DFT results

Compound; Symmetry; Functional; Result
Pb4InSb3O13; R3m; r²SCAN; "formation energy relative to the convex hull 0.0 meV atom⁻¹; E_coh per atom 4.34 eV per atom; mass per unit volume 8.40 g/cm³; ΔEf with SOC -1.504 eV per atom"
Zn2NiWO6; P21/c; r2SCAN+U; "formation energy relative to the convex hull 87 meV atom⁻¹; mass per unit volume 7.62 g/cm³"
CsRbSe3; Cmc21; r2SCAN+rVV10; "formation energy relative to the convex hull 0.0 meV atom⁻¹; E_coh per atom 2.94 eV per atom; mass per unit volume 4.33 g/cm³"
NaCaTaO4; Cmcm; r²SCAN; "formation energy relative to the convex hull 75 meV atom⁻¹; E_coh per atom 6.16 eV per atom; mass per unit volume 4.85 g/cm³; ΔEf with SOC -2.952 eV per atom"